BeHI (space group P212121, no. 19) by r²SCAN+rVV10 => unit cell volume 227.3 Å³, number of formula units Z 4